When rhombohedral Ga6AlP3As4 [R3m] is calculated with PET-OMAD-S (machine-learned potential), the elastic stiffness coefficient c44 is 34.66 GPa, the Poisson's ratio (Voigt–Reuss–Hill average) is 0.262, the HV (empirical estimate) is 5.995 GPa, the longitudinal wave speed cL in a polycrystal is 5.172 km s⁻¹, the S-wave velocity of the polycrystalline material is 2.937 km s⁻¹ and the elastic-constant Debye temperature TD is 349.1 K. When VRuNi [P-6m2] is calculated with DFT (r2SCAN) (remark: without LO-TO splitting), the highest phonon wavenumber at q = 0 (without LO–TO splitting) is 287 1/cm.